Simulation summary

When monolayer WS2 on TaC(100) is calculated with r2SCAN+rVV10 with HSE06 band edges (remark: this method failed a lab check: a barrier's change between two contacts, against spectra), the n-type SBH is 0.218 eV and the p-type SBH is 1.849 eV.
When the yttrium dihydride (110) (Fm-3m)/zinc gallium selenide (100) (I-4) interface is calculated with r2SCAN+rVV10 with HSE06 band edges (remark: this method failed a lab check: a barrier's change between two metals on one substrate), the n-type SBH is 0.426 eV and the p-type SBH is 2.00 eV.